Computed values

With r2SCAN+U, we obtain for PbV6O11 in C2/m an O 2p electron count per atom (filled states) of 5.0 and a mean energy of the filled oxygen 2p states measured from the Fermi level of -4.76 eV.